DFT results

When C₁₀H₁₂Cl₂N₂ (P2₁/c, no. 14) is calculated with DFT-HSE06, the computed Eg is 3.62 eV.